Computed values

crystal; space group; method; Ru 4d orbital occupancy per atom; occupied Ru 4d band centre relative to EF [eV]; Ir 5d orbital occupancy per atom; occupied Ir 5d band centre relative to EF [eV]; Te 5s orbital occupancy per atom; occupied Te 5s band centre relative to EF [eV]
triclinic RuIrTe₆; P1̄; r²SCAN+rVV10; 7.5; -2.42; 8.1; -3.18; 1.9; -11.64